Simulation summary

formula & symmetry & theory & remark & result \\
\hline
Cs2InBiI6 & No. 146 & PET-MAD-S 1.6 (machine-learned potential) & doubtful & volume of the unit cell (hexagonal axes, Z = 3) 1466 Å³; volume per atom 48.86 Å³ \\
Pb2MgSe2Te & No. 71 & MACE-MPA-0 (machine-learned potential) & - & volume of the unit cell (12 atoms) 346.5 Å³ \\
MgI2·2H2O & C2/m & r2SCAN+rVV10 & - & volume of the unit cell 310.3 Å³; number of formula units Z 2 \\
K10PdPtAg2O4 & No. 139 & DFT-r2SCAN & - & volume of the unit cell 1043 Å³; number of atoms in the cell 36 \\
ScIr3Si7 & No. 167 & DFT-r2SCAN & - & volume of the unit cell (hexagonal axes) 975.5 Å³; number of formula units Z 6 \\
Ba5SrS3I6 & No. 8 & rVV10 & - & volume of the unit cell (Z = 2) 1242 Å³ \\
BaB2C2 & No. 127 & DFT-r2SCAN & - & volume of the unit cell 133.0 Å³; number of formula units Z 2 \\
Sn3Se2Te & No. 139 & PET-MAD-S 1.6 (machine-learned potential) & - & volume of the unit cell (Z = 2) 350.3 Å³ \\
BaZnSbF & No. 129 & DFT-PBEsol & - & volume of the unit cell 187.4 Å³; number of formula units Z 2 \\
LiCuZrS3 & No. 63 & r2SCAN+rVV10 & - & volume of the unit cell 430.8 Å³; number of atoms in the cell 24 \\
Pd7InSb2P2 & No. 139 & DFT-r2SCAN & - & volume of the unit cell 445.9 Å³; number of atoms in the cell 24 \\
Ba4Pd3 & No. 220 & DFT-r2SCAN & - & volume of the unit cell 945.8 Å³; number of atoms in the cell 28; volume per atom 33.78 Å³ \\
HfNb4Mo & No. 123 & DFT-PBEsol & - & volume of the unit cell (6 atoms) 106.0 Å³; volume per atom 17.66 Å³ \\
YAg2Ga2 & No. 139 & DFT-r2SCAN & - & volume of the unit cell (Z = 2) 195.3 Å³ \\
Cu3VS2Te2 & Cmm2 & DFT-r2SCAN & - & volume of the unit cell 359.5 Å³; number of atoms in the cell 16 \\
TiGe3O8 & No. 71 & rigid-ion Morse (force field) & - & volume of the unit cell (Z = 2) 231.9 Å³; volume per atom 9.662 Å³ \\
FrAlO2 & No. 227 & AM05 & - & volume of the unit cell 551.8 Å³; number of atoms in the cell 32; volume per atom 17.24 Å³ \\
Pt3Ge & I4/mcm & SevenNet-0 (machine-learned potential) & - & volume of the unit cell 251.5 Å³; number of formula units Z 4 \\
LaBr2 & I4/mmm & DFT-PBE & - & volume of the unit cell (6 atoms) 207.2 Å³; volume per atom 34.53 Å³ \\
LiBiS3 & R-3c & DFT-PBEsol & - & volume of the unit cell (hexagonal axes) 648.8 Å³; number of atoms in the cell 30 \\
CdPtF6 & No. 148 & PET-OMAD-S (machine-learned potential) & - & volume of the unit cell (hexagonal axes, 24 atoms) 335.3 Å³ \\
LiCuSe & No. 129 & DFT-r2SCAN & - & volume of the unit cell 99.36 Å³; number of formula units Z 2 \\
Ni5S8 & No. 12 & PET-OMat-S (machine-learned potential) & - & volume of the unit cell (26 atoms) 397.0 Å³ \\
cubic BP & - & PBE+D3 & doubtful & volume of the unit cell (8 atoms) 92.47 Å³ \\
wurtzite InN & - & SevenNet-0 (machine-learned potential) & - & volume of the unit cell (4 atoms) 64.32 Å³; volume per atom 16.08 Å³ \\
vacancy-ordered double perovskite Cs2SnBr6 & Fm-3m & DFT-r2SCAN & - & volume of the unit cell 1326 Å³; number of formula units Z 4 \\
LaAu2Al2 & No. 139 & DFT-r2SCAN & - & volume of the unit cell (Z = 2) 210.1 Å³; volume per atom 21.01 Å³ \\
Pt2ZnSi2 & No. 12 & PET-OMat-S (machine-learned potential) & - & volume of the unit cell 163.9 Å³; number of formula units Z 2; volume per atom 16.39 Å³ \\
FeIr7 & Fm-3m & DFT-HSE06 & - & volume of the unit cell 444.8 Å³; number of formula units Z 4 \\
CuFeBr4 & P-42c & r2SCAN+U+rVV10 & - & volume of the unit cell (Z = 2) 333.1 Å³ \\
Zr2CN & No. 69 & SevenNet-l3i5 (machine-learned potential) & - & volume of the unit cell (64 atoms) 817.4 Å³; volume per atom 12.77 Å³ \\
Cu2TeS & No. 36 & PET-OMAD-S (machine-learned potential) & - & volume of the unit cell (16 atoms) 316.5 Å³ \\